Calculated properties

Mn₃ZnC₂ (space group P6₃/mmc, #194), spins alternating (11-20) planes / HSE06 / net moment: 0.0 μB per atom